Calculated properties

With r2SCAN+rVV10, we obtain for a MoS2/CdI2 van der Waals heterostructure an E_bind of 12.9 meV/Å², an interlayer distance of 3.61 Å and an interface dipole (ID) of 0.0983 eV.
With r2SCAN+rVV10, we obtain for a WTeS/WSe2 van der Waals heterostructure an E_bind of 17.73 meV/Å², an interlayer distance of 3.446 Å and an interface dipole (ID) of 0.062 eV.
Calculations on a WSSe/SiH van der Waals heterostructure with r2SCAN+rVV10 yield an E_bind of 10.0 meV/Å², an interlayer distance of 2.75 Å and an interface dipole (ID) of 0.0110 eV.
Calculations on a PtSeS/HfSe2 van der Waals heterostructure with r2SCAN+rVV10 yield an E_bind of 14.35 meV/Å², an interlayer distance of 3.356 Å and an interface dipole (ID) of 0.051 eV.
With r2SCAN+rVV10, we obtain for a WTeS/MoSSe van der Waals heterostructure an E_bind of 17.8 meV/Å², an interlayer distance of 3.44 Å and an interface dipole (ID) of 0.0481 eV.
With r2SCAN+rVV10, we obtain for MgPSe3 on SnSb2Te4 an E_bind of 12.8 meV/Å², an interlayer distance of 3.65 Å and an interface dipole (ID) of -0.0517 eV.
Calculations on a PtTeSe/ZrSSe van der Waals heterostructure with r2SCAN+rVV10 yield an E_bind of 14.49 meV/Å², an interlayer distance of 3.371 Å and an interface dipole (ID) of -0.042 eV.
With r2SCAN+rVV10, we obtain for a Mo0.5W0.5Te2/InSe van der Waals heterostructure an E_bind of 14.20 meV/Å², an interlayer distance of 3.661 Å and an interface dipole (ID) of -0.072 eV.
Calculations on a ZrSSe/MoSSe van der Waals heterostructure with r2SCAN+rVV10 yield an E_bind of 15.7 meV/Å², an interlayer distance of 3.50 Å and an interface dipole (ID) of 0.0906 eV.
Calculations on a PdS2/WTeSe van der Waals heterostructure with r2SCAN+rVV10 yield an E_bind of 16.7 meV/Å², an interlayer distance of 3.30 Å and an interface dipole (ID) of 0.00506 eV.
With r2SCAN+rVV10, we obtain for a SnSe2/HfSe3 van der Waals heterostructure an E_bind of 14.39 meV/Å², an interlayer distance of 3.544 Å and an interface dipole (ID) of 0.092 eV.
Calculations on a MoTe2/ZnPS3 van der Waals heterostructure with r2SCAN+rVV10 yield an E_bind of 15.30 meV/Å² and an interlayer distance of 3.693 Å.
With r2SCAN+rVV10, we obtain for a GeBi2Te4/HfSe2 van der Waals heterostructure an E_bind of 14.08 meV/Å², an interlayer distance of 3.515 Å and an interface dipole (ID) of -0.114 eV.
Calculations on a WSi2N4/MoTeSe van der Waals heterostructure with r2SCAN+rVV10 yield an E_bind of 19.27 meV/Å², an interlayer distance of 3.413 Å and an interface dipole (ID) of -0.156 eV.
Calculations on BiTeBr on WSe2 with r2SCAN+rVV10 (remark: unreliable, as it has next to no gap) yield an E_bind of 12.7 meV/Å², an interlayer distance of 3.49 Å and an interface dipole (ID) of 0.0580 eV.
With r2SCAN+rVV10, we obtain for a PbI2/HfSe3 van der Waals heterostructure an E_bind of 11.6 meV/Å², an interlayer distance of 3.66 Å and an interface dipole (ID) of -0.0105 eV.
With r2SCAN+rVV10, we obtain for a GaS/WSSe van der Waals heterostructure an E_bind of 15.11 meV/Å², an interlayer distance of 3.545 Å and an interface dipole (ID) of -0.012 eV.
Calculations on a ZrSeS/MoTe2 van der Waals heterostructure with r2SCAN+rVV10 yield an E_bind of 15.7 meV/Å², an interlayer distance of 3.54 Å and an interface dipole (ID) of 0.198 eV.
With r2SCAN+rVV10, we obtain for a HfNCl/PtTeS van der Waals heterostructure an E_bind of 13.3 meV/Å², an interlayer distance of 3.34 Å and an interface dipole (ID) of -0.125 eV.
With r2SCAN+rVV10, we obtain for MgI2 on GeH an E_bind of 6.88 meV/Å², an interlayer distance of 2.91 Å and an interface dipole (ID) of -0.0528 eV.
Calculations on a ZrNCl/In2Se3-oct van der Waals heterostructure with r2SCAN+rVV10 yield an E_bind of 11.86 meV/Å², an interlayer distance of 3.464 Å and an interface dipole (ID) of -0.072 eV.
With r2SCAN+rVV10, we obtain for a Mo0.75W0.25Te2/WSe2 van der Waals heterostructure an E_bind of 17.32 meV/Å², an interlayer distance of 3.736 Å and an interface dipole (ID) of -0.044 eV.